CrAsSe (Pca21)
functional: r2SCAN shifted to the HSE06 gap
calculated E_onset − Eg: 0.44 eV
direct absorption onset at α = 10 μm⁻¹: 2.17 eV
direct optical absorption coefficient α at λ = 589 nm: 8.4 per μm
limiting efficiency of a 0.5-micrometre-thick solar cell based on the direct absorption spectrum: 17.7 %

AgPd2F5 (C2/m)
functional: r2SCAN shifted to the HSE06 gap
calculated E_onset − Eg: 0.23 eV
direct absorption onset at α = 10 μm⁻¹: 3.70 eV
direct optical absorption coefficient α at λ = 589 nm: 0.00 per μm
limiting efficiency of a 0.5-micrometre-thick solar cell based on the direct absorption spectrum: 9.9 %